DFT results

crystal  symmetry  method  mean distance from Se to its 4 nearest neighbours [Å]  mean distance from S to its 4 nearest neighbours [Å]
Tl2Cu6SeS3  Cm  DFT (r2SCAN)  2.466  2.301